Simulation summary

Rb₆Po₂S in I4/mmm was studied in r2SCAN+rVV10, where its magnetic moment equals 0.00 μB/atom.
SnIn₃AgP₄ in R3m was studied in r2SCAN+rVV10, where its magnetic moment equals 0.00 μB/atom.
Within r2SCAN+U, Mo₂MnO₇ in P312 is found to have a magnetic moment of 0.00 μB/atom.
Al₂Ba in Fd3̄m was studied in BEEF-vdW, where its magnetic moment equals 0.00 μB/atom.